{"compound": "Ba2Ni", "space_group": "P63mc", "method": "r2SCAN+rVV10", "mean interband ε2 from 800 to 2500 nm": 22}